Computed values

Compound	Symmetry	Functional	Result
Sb2Se2S	R-3m	HSE06 + SOC	undoped Seebeck coefficient with scattering by density of states (300 K) -121 μV/K; undoped Seebeck coefficient with scattering by density of states (600 K) -82 μV/K; undoped Seebeck coefficient with scattering by density of states (900 K) -74 μV/K
Sc2SeTe	R3m	r²SCAN	volume 23.1 Å³ per atom